Task: estimate the DFT-PBEsol result for V2Fe in Fmmm.
Answer: unit cell volume (Z = 4) 143.0 Å³